Calculated properties

Calculations on monoclinic Pd8In2Bi (space group C2/m) with r²SCAN yield a partial DOS of Pd 4d states at EF per eV and Pd atom of 0.36, a partial DOS of In 5s states at EF per eV and In atom of 0.099, a partial DOS of In 5p states at EF per eV and In atom of 0.39, a partial DOS of Bi 6s states at EF per eV and Bi atom of 0.12 and a partial DOS of Bi 6p states at EF per eV and Bi atom of 0.49.

With r²SCAN, we obtain for hexagonal ordered HfSb0.25As0.5P0.25 (space group P-6m2) a partial DOS of Hf 5d states at EF per eV and Hf atom of 0.41, a partial DOS of Sb 5s states at EF per eV and Sb atom of 0.010, a partial DOS of Sb 5p states at EF per eV and Sb atom of 0.054, a partial DOS of As 4s states at EF per eV and As atom of 0.002, a partial DOS of As 4p states at EF per eV and As atom of 0.037 and a partial DOS of P 3p states at EF per eV and P atom of 0.039.

With r²SCAN, we obtain for D022-MgAl3 (space group I4/mmm) a partial DOS of Al 3p states at EF per eV and Al atom of 0.30.

With r²SCAN, we obtain for tetragonal FeNiRh2 (space group I4/mmm) a partial DOS of Fe 3d states at EF per eV and Fe atom of 0.30, a partial DOS of Ni 3d states at EF per eV and Ni atom of 0.63 and a partial DOS of Rh 4d states at EF per eV and Rh atom of 0.61.

Calculations on PtInGe (space group R-3m) with r²SCAN yield a partial DOS of Pt 5d states at EF per eV and Pt atom of 0.16, a partial DOS of In 5s states at EF per eV and In atom of 0.065, a partial DOS of In 5p states at EF per eV and In atom of 0.27, a partial DOS of Ge 4s states at EF per eV and Ge atom of 0.047 and a partial DOS of Ge 4p states at EF per eV and Ge atom of 0.37.

With r²SCAN, we obtain for monoclinic La2MoMnSi2C (space group Cm) a partial DOS of La 5d states at EF per eV and La atom of 0.72, a partial DOS of La 4f states at EF per eV and La atom of 0.061, a partial DOS of Mo 4d states at EF per eV and Mo atom of 0.87, a partial DOS of Mn 3d states at EF per eV and Mn atom of 0.55, a partial DOS of Si 3p states at EF per eV and Si atom of 0.14 and a partial DOS of C 2p states at EF per eV and C atom of 0.13.

With r2SCAN+rVV10, we obtain for orthorhombic NbRhTe4 (space group Pmn21) a partial DOS of Rh 4d states at EF per eV and Rh atom of 0.040, a partial DOS of Nb 4d states at EF per eV and Nb atom of 0.40, a partial DOS of Te 5s states at EF per eV and Te atom of 0.004 and a partial DOS of Te 5p states at EF per eV and Te atom of 0.092.

Calculations on La6Ir3Ge (space group P21/m) with r²SCAN yield a partial DOS of La 5d states at EF per eV and La atom of 0.66, a partial DOS of La 4f states at EF per eV and La atom of 0.063, a partial DOS of Ir 5d states at EF per eV and Ir atom of 0.098, a partial DOS of Ge 4s states at EF per eV and Ge atom of 0.010 and a partial DOS of Ge 4p states at EF per eV and Ge atom of 0.31.

Calculations on tetragonal Sc4ZrIn3 (space group I4/mmm) with r²SCAN yield a partial DOS of Sc 3d states at EF per eV and Sc atom of 1.04, a partial DOS of Zr 4d states at EF per eV and Zr atom of 1.05, a partial DOS of In 5s states at EF per eV and In atom of 0.019 and a partial DOS of In 5p states at EF per eV and In atom of 0.29.

Calculations on orthorhombic CaMg6Ni6 (space group Immm) with r²SCAN yield a partial DOS of Ca 3d states at EF per eV and Ca atom of 0.45 and a partial DOS of Ni 3d states at EF per eV and Ni atom of 0.64.

Calculations on cubic La4Pd12Al (space group Im-3m) with r²SCAN yield a partial DOS of La 5d states at EF per eV and La atom of 0.16, a partial DOS of La 4f states at EF per eV and La atom of 0.035, a partial DOS of Pd 4d states at EF per eV and Pd atom of 0.081 and a partial DOS of Al 3p states at EF per eV and Al atom of 0.77.

Calculations on tetragonal TiGa2Al (space group I-4m2) with r²SCAN yield a partial DOS of Ti 3d states at EF per eV and Ti atom of 0.89, a partial DOS of Ga 4s states at EF per eV and Ga atom of 0.020, a partial DOS of Ga 4p states at EF per eV and Ga atom of 0.13 and a partial DOS of Al 3p states at EF per eV and Al atom of 0.12.

With r²SCAN, we obtain for YSc5Au6 (space group Immm) a partial DOS of Y 4d states at EF per eV and Y atom of 0.80, a partial DOS of Sc 3d states at EF per eV and Sc atom of 0.80 and a partial DOS of Au 5d states at EF per eV and Au atom of 0.090.

Calculations on orthorhombic La3Au4In4 (space group Immm) with r²SCAN yield a partial DOS of La 5d states at EF per eV and La atom of 1.11, a partial DOS of La 4f states at EF per eV and La atom of 0.13, a partial DOS of Au 5d states at EF per eV and Au atom of 0.070, a partial DOS of In 5s states at EF per eV and In atom of 0.041 and a partial DOS of In 5p states at EF per eV and In atom of 0.46.

Calculations on cubic MnAgAuAl (space group F-43m) with r²SCAN yield a partial DOS of Mn 3d states at EF per eV and Mn atom of 0.49, a partial DOS of Ag 4d states at EF per eV and Ag atom of 0.059, a partial DOS of Au 5d states at EF per eV and Au atom of 0.083 and a partial DOS of Al 3p states at EF per eV and Al atom of 0.40.

Calculations on cubic ZrCoZnAl (space group F-43m) with r²SCAN yield a partial DOS of Zr 4d states at EF per eV and Zr atom of 0.17, a partial DOS of Co 3d states at EF per eV and Co atom of 0.40, a partial DOS of Zn 3d states at EF per eV and Zn atom of 0.007 and a partial DOS of Al 3p states at EF per eV and Al atom of 0.078.